Simulation summary

We ran r²SCAN on Ag9AuIn2 [Cmmm] and found that its unit-cell volume (24 atoms) is 433.2 Å³.
We ran r²SCAN on PRuSr [P4/nmm] and found that its volume of the conventional unit cell (Z = 2) is 146.7 Å³.
We ran r²SCAN on FeNiTi4 [Cmmm] and found that its unit cell volume is 170.9 Å³ and its number of formula units Z is 2.
When CuF4Sc [R-3m] is calculated with PBE, the cell volume V (hexagonal axes) is 221.0 Å³ and the number of atoms in the cell is 18.
When CaBi3 [Pm-3m] is calculated with MACE-MPA-0 (machine-learned potential), the unit-cell volume is 125.7 Å³ and the number of formula units Z is 1.
When As2Mo [C2/m] is calculated with MACE-MPA-0 (machine-learned potential), the cell volume (12 atoms) is 205.6 Å³ and the volume per atom is 17.13 Å³.
When CS3Se4Y8 [R-3m] is calculated with r²SCAN, the cell volume (hexagonal axes, Z = 3) is 1058 Å³.
When CaNa2O4Sn [C2/m] is calculated with PBEsol, the volume of the conventional unit cell (Z = 2) is 204.2 Å³.
We ran r²SCAN on Cu2LiNaS2 [Immm] and found that its cell volume V is 541.3 Å³, its number of atoms in the cell is 24 and its volume per atom is 22.55 Å³.
We ran r²SCAN on CuAl5 [Pmmn] and found that its unit cell volume (12 atoms) is 181.5 Å³.
We ran HSE06 on Bi4Pt4Ti3 [I-42m] and found that its unit cell volume is 494.8 Å³ and its number of atoms in the cell is 22.
We ran r²SCAN+U+rVV10 on OV [Pm-3m] and found that its unit cell volume is 62.88 Å³, its number of atoms in the cell is 6 and its volume per atom is 10.48 Å³.
We ran r²SCAN on Al4CuLa3 [Pmmn] and found that its conventional cell volume is 398.2 Å³ and its number of formula units Z is 2.
We ran PBEsol on AlTa3 [Cmcm] and found that its volume of the unit cell is 272.6 Å³, its number of atoms in the cell is 16 and its volume per atom is 17.04 Å³.
We ran PET-OMat-S (machine-learned potential) on CrNb5 [Cmmm] and found that its cell volume is 207.0 Å³ and its number of atoms in the cell is 12.
We ran r²SCAN+rVV10 on Sr3NPo [Pm-3m] and found that its volume of the unit cell (5 atoms) is 143.4 Å³ and its volume per atom is 28.68 Å³.
When alpha-AgF2 [Pbca] is calculated with PBE+D3(BJ), the unit cell volume (12 atoms) is 173.1 Å³.
When BiMoO4 [Cmcm] is calculated with r²SCAN, the unit cell volume (24 atoms) is 325.0 Å³.
We ran r²SCAN on Ni2SiTm6 [Immm] and found that its unit cell volume is 817.9 Å³ and its number of atoms in the cell is 36.
We ran optB88-vdW on ferroelectric orthorhombic HfO2 and found that its cell volume (12 atoms) is 135.7 Å³.
We ran r²SCAN on Cu2In2S3Te [C2] and found that its unit cell volume (16 atoms) is 371.4 Å³.
When GeO6Si2 [C2] is calculated with r²SCAN, the volume of the conventional unit cell is 232.4 Å³ and the number of atoms in the cell is 18.
We ran PET-OMAD-S (machine-learned potential) on Sn2GeSi2C [Cm] and found that its cell volume V is 248.3 Å³ and its number of formula units Z is 2.
When N2TaTi [P4/mmm] is calculated with r²SCAN, the unit cell volume (4 atoms) is 40.36 Å³.
When Li2Se [P4/nmm] is calculated with HSEsol, the unit cell volume is 98.82 Å³, the number of formula units Z is 2 and the volume per atom is 16.47 Å³.
We ran PBEsol on Se3Sr4Te [Pmmm] and found that its conventional cell volume is 250.8 Å³ and its number of formula units Z is 1.
We ran LDA on H2La2STe [P-3m1] and found that its unit cell volume (Z = 1) is 114.7 Å³.
We ran HSE06 on Al4AsSb3 [R-3m] and found that its cell volume (hexagonal axes) is 525.0 Å³ and its number of formula units Z is 3.
We ran MS2 on Br2FHSr2 [P-4m2] and found that its cell volume V (Z = 1) is 131.1 Å³ and its volume per atom is 21.85 Å³.
When GeNb3Si2V3 [P-62m] is calculated with PBEsol, the conventional cell volume (Z = 1) is 132.4 Å³ and the volume per atom is 14.71 Å³.
When PS3Sb2Sc6 [C2/m] is calculated with r²SCAN+SOC, the unit cell volume is 490.2 Å³ and the number of atoms in the cell is 24.
When CGeLaSiW2 [P4mm] is calculated with PET-OMat-S (machine-learned potential), the unit-cell volume is 101.7 Å³ and the number of formula units Z is 1.